compound  space group  case  method  result
CsCoCl3·2H2O  Pcca  -  r²SCAN+U  rms vibrational amplitude of Cs in the a direction at 298 K 0.179 Å; square root of the b-axis mean-square displacement of Cs at 298 K 0.170 Å; √⟨u_c²⟩ of Cs at 298 K 0.190 Å; rms vibrational amplitude of Co in the a direction at 298 K 0.120 Å; square root of the b-axis mean-square displacement of Co at 298 K 0.136 Å; √⟨u_c²⟩ of Co at 298 K 0.130 Å
Zr3Fe2Co  Cmmm  -  DFT (r2SCAN)  site-projected magnetic moment of Fe 1.59 Bohr magnetons; site-projected magnetic moment of Co 1.38 Bohr magnetons
MoFeO3F2  Cmcm  -  DFT (r2SCAN)  highest spin magnetic moment among all atomic sites 3.690 Bohr magnetons
Au3InBiSb  Cmme  2 + 2 superlattice  DFT (r2SCAN)  atomic volume 24 Å³/atom
(010)-oriented Hg3SeTe2 surface  Imm2  6.8 Å slab  DFT (PBEsol)  valence band maximum below the vacuum level 5.0 eV
AlHg2CuTe4  I-42m  temperature: 600, bands: hse06, carriers: electrons, doping: 19  strained cells' stresses (r²SCAN)  longitudinal modulus CL as entered in AMSET 72 GPa
Nb11Ti  Cmmm  -  DFT (r2SCAN)  R(450 nm) 56 %; R(550 nm) 52 %; R(633 nm) 55 %; R(650 nm) 56 %
RhNaCs2Cl6  Fm-3m  -  DFT (r2SCAN)  direction-averaged hole mass mh (harmonic mean) 3.469 m_e
(11-20)-oriented Au4Ca3 surface  R-3  top layer 2 Au, then Ca  DFT (r2SCAN)  workfunction 3.7 eV
LuYLa2O6  P2_1/c  -  DFT (PBEsol)  electron effective mass m* 2.00 m_e
Pt2NiF8  C2/m  -  r²SCAN+U  elastic stiffness C46 2.9 GPa
LiZn(CO3)(OH)  Pmn2_1  point defect Cl_O, 2a site, fractional coordinates 0, 0.53, 0.94, growth limit where the defect forms most readily  r²SCAN with HSE06 band edges  formation energy with the Fermi level at midgap 1.73 eV
Mg5BaAs4  P-3m1  point defect C_As, 2d position, fractional coordinates 1/3, 2/3, 0.39, growth conditions that best promote this defect  r²SCAN with HSE06 band edges  formation energy with the Fermi level at midgap 1.84 eV
HgLu2S4  Fd-3m  -  DFT (r2SCAN)  sulfur electric field gradient (EFG) asymmetry parameter 0.00; absolute value of eQV_zz/h at the sulfur nucleus 13.2 MHz; maximum sulfur nuclear quadrupole resonance (NQR) frequency 6.62 MHz
OsI2Cl8  C2/m  -  r²SCAN+rVV10  ΔHf -0.5 eV atom⁻¹
NiSi2O5  P1  -  r²SCAN+U  mass density 2.85 g/cc; energy above the convex hull of competing phases 111 meV atom⁻¹